SrGe2 (strontium digermanide) (P-3m1); RPBE; energy of formation: -0.46 eV per atom
ZnSc2C (P63/mmc); DFT-PBEsol; density of states within about 0.2 eV of the Fermi level: 0.934 states/eV per atom; shear modulus (Hill average): 25.72 GPa; Young's modulus (Hill average): 69.54 GPa; elastic constant C11: 153.8 GPa; elastic constant C12: 62.63 GPa; elastic constant C13: 44.20 GPa
Bi2Pb5S8 (P-3m1); DFT-r2SCAN; volume: 26.8 Å³ per atom
Fm-3m Al(111)/C2/c Bi2Se3O10(110) interface; r2SCAN+rVV10; shortest distance across: 1.78 Å; interface dipole: -0.502 eV
Ti3Hf2Ge4 (P21/c); DFT-r2SCAN; states at Fermi level with spin-orbit coupling: 0.60 per eV per atom
Al4CoPt2Ir (Cmmm); DFT (LDA); density of states within about 0.2 eV of the Fermi level: 0.295 states/eV per atom
OsAlAcO6 (P312); DFT-r2SCAN; field gradient Vzz (Al): -1.37 ×10²¹ V/m²; field gradient's asymmetry (Al): 0.04; quadrupole coupling size (Al): 4.86 MHz; highest NQR line (Al): 1.46 MHz; field gradient Vzz (Ac): -19.3 ×10²¹ V/m²; field gradient's asymmetry (Ac): 0.53
C7H8ClNO6 (P-1); DFT-HSE06; calculated band gap: 4.61 eV
ordered Hg0.375Cd0.625S (R3m); vdW-DF-cx; energy of formation: -0.58 eV per atom
ThY2Si4 (Immm); DFT-r2SCAN; colour CIELAB (L*): 77; colour CIELAB (a*): -1; colour CIELAB (b*): 11; colour CIELAB (C*): 11
PtNiY (P-62m); DFT-r2SCAN; states at the Fermi level per eV per atom of its element (Y 4d): 0.51; states at the Fermi level per eV per atom of its element (Ni 3d): 0.43; states at the Fermi level per eV per atom of its element (Pt 5d): 0.21
SnAuEr (P63mc), 119Sn Mössbauer parameters; DFT-r2SCAN; isomer shift against CaSnO3 or SnO2 (Sn): 1.66 mm/s; quadrupole splitting (Sn): -0.71 mm/s; field gradient Vzz (Sn): 8.54 ×10²¹ V/m²; field gradient's asymmetry (Sn): 0.00
Rh4SmLaSi4 (Cmmm), biaxially strained by +1% in the (010) plane; DFT-HSE06; calculated band gap: 0.00 eV
MoSbOF9 (P21/c), (1 0 -2) slab, terminated by F over F, from the bulk band edges; DFT-HSE06; surface electron affinity: 5.77 eV
Ni2O5S (I41/amd); r2SCAN+U; density: 4.36 g/cm³; energy above competing phases: 73 meV/atom
SnGaPt4Sc2 (Amm2); DFT-r2SCAN; mean interband ε2 from 800 to 2500 nm: 26
AgCs2I5 (Fmmm); DFT-HSE06; calculated band gap: 1.75 eV
ordered Rb1.5Li0.5PuO3 (C2/m); DFT-r2SCAN; volume: 17.1 Å³ per atom
NiNd2O4 (P42/ncm), absolute temperature 300 K; r2SCAN+U; lattice thermal conductivity: 3.5 W/(m K); isotopically pure lattice thermal conductivity: 3.5 W/(m K); lattice thermal conductivity in 100 nm grains: 2.8 W/(m K); lattice thermal diffusivity: 1.3 mm²/s; isochoric heat capacity: 2.61 MJ/(m³ K); heat capacity weighted anharmonic linewidth percent of frequency: 4.3
Nb6WIn (Pm-3); DFT-r2SCAN; plasma frequency: 3.20 eV; rms Fermi velocity: 3.36 ×10⁵ m/s; resistivity times mean free path: 17.3 ×10⁻¹⁶ Ω m²
Sc2PmLi3S6 (C2/m); DFT-r2SCAN; hole mass (normal to the ab plane): 0.46 m_e; hole mass (along b): 2.0 m_e; hole mass (along a): 2.0 m_e
Al2Li2GeO6 (C2/m); DFT-PBEsol; density: 3.925 g/cm³; mean distance to the nearest neighbour: 1.932 Å; lattice constant a: 4.891 Å; lattice constant b: 8.456 Å; lattice constant c: 5.092 Å; β of the conventional cell: 108.2 °
CoNa2H5 (P4/mmm); r2SCAN shifted to the HSE06 gap; onset of direct absorption at 1 per μm: 3.32 eV; calculated onset above band gap: 0.61 eV; onset of direct absorption at 10 per μm: 5.75 eV; direct absorption at 589 nm: 0.00 per μm; efficiency of an ideal solar cell 0.5 μm thick by direct absorption: 2.6 %
WScN3 (Pmc21); DFT-PBEsol (remark: without LO-TO splitting); top optical phonon: 914 cm⁻¹
Al3MgY6 (P21/m); DFT-r2SCAN; elastic constant (C11): 80.7 GPa; elastic constant (C12): 37.9 GPa; elastic constant (C13): 26.5 GPa; elastic constant (C22): 93.3 GPa; elastic constant (C23): 27.9 GPa; elastic constant (C33): 104 GPa
Pt2Rh3V (Cmmm); DFT-r2SCAN; mean Bader basin volume (V): 8.9 Å³; mean Bader basin volume (Rh): 14.5 Å³; mean Bader basin volume (Pt): 16.2 Å³
Ag2Pd6Ge (P-62m); DFT-r2SCAN; interband ε2 (0.5 eV): 78; interband ε2 (0.75 eV): 41; interband ε2 (1 eV): 35; interband ε2 (1.25 eV): 36; interband ε2 (1.5 eV): 24; interband ε2 (2 eV): 17
HgCuNa2F8 (P-1); r2SCAN shifted to the HSE06 gap; refractive index at long wavelengths: 1.69; electronic permittivity: 2.86; refractive index at 589 nm: 1.77; birefringence at long wavelengths: 0.407; birefringence at 589 nm: 0.493; onset of direct absorption at 1 per μm: 2.74 eV
VUO5 (Pbcm); r2SCAN+U shifted to the HSE06 gap; refractive index at long wavelengths: 2.31; electronic permittivity: 5.35; refractive index at 589 nm: 2.44; birefringence at long wavelengths: 0.077; birefringence at 589 nm: 0.076; onset of direct absorption at 1 per μm: 2.97 eV
La5CO4 (Immm); DFT-r2SCAN; states at the Fermi level per eV per atom of its element (La 5d): 0.48; states at the Fermi level per eV per atom of its element (La 4f): 0.12; states at the Fermi level per eV per atom of its element (C 2p): 0.18; states at the Fermi level per eV per atom of its element (O 2p): 0.039
Y2Ba3O6 (Pbam); DFT-r2SCAN; elastic constant (C44): 23.7 GPa; elastic constant (C55): 29.9 GPa; elastic constant (C66): 36.4 GPa
MgThAsN (P3m1); Boltzmann equation in the hybrid HSE06; share of the lattice thermal conductivity that is tunnelling between modes at 300 K by the Boltzmann equation in HSE06: 0.65 %; ratio of the lattice thermal conductivity in HSE06 at 300 K in the best direction to that in the worst: 1.5; lattice thermal conductivity in HSE06 at 300 K in the worst direction: 7.89 W/(m K); mean width of the phonons, as a share of their frequency, in HSE06 at 300 K: 1.1 %; mean lattice thermal conductivity at 300 K by the Boltzmann equation in HSE06: 10.35 W/(m K)